ordered Hg$_{0.6}$Zn$_{0.4}$S (space group R3m) by PET-MAD-S 1.6 (machine-learned potential) → K$_{0}$ 61 GPa
InAl$_{3}$P$_{3}$Sb (space group Amm2) by GGA-PBEsol → V/N 23.5 Å3/atom
HgIn$_{6}$Te$_{4}$ (space group P$\bar{1}$) by r2SCAN+rVV10 → intraband plasma frequency 3.62 eV, Fermi velocity v$_{F}$ (rms) 7.17 ×10⁵ m/s, bulk resistivity × electron mean free path 28.8 ×10⁻¹⁶ Ω m², plasma frequency along the direction where it is lowest 3.32 eV, ħω_p (max) 3.89 eV, ρλ product along the best axis 24.1 ×10⁻¹⁶ Ω m²
zincblende boron nitride, C$_{\mathrm{i}}$ migration, neutral by CCSD(T) embedded in RPA+ (remark: In earlier runs, with structures that HSE06 relaxed itself, its barrier was 1.75 eV, so r2SCAN's may not suit this or the later methods; this method missed its lab check) → migration energy E$_{m}$ for 3D transport 1.89 eV